Calculations on NOF (P212121) with rVV10 (remark: doubtful) yield a volume of the unit cell of 162.2 Å³, a number of formula units Z of 4 and a volume per atom of 13.51 Å³.
Calculations on Zn5Hg3S7Se (P3m1) with PBEsol yield a volume of the unit cell of 348.5 Å³ and a number of atoms in the cell of 16.
With PBEsol, we obtain for FeCo (R-3m) a volume of the unit cell (hexagonal axes, 6 atoms) of 65.64 Å³.
Calculations on Ta3TmS6 (R32) with r2SCAN yield a volume of the unit cell (hexagonal axes) of 587.7 Å³ and a number of formula units Z of 3.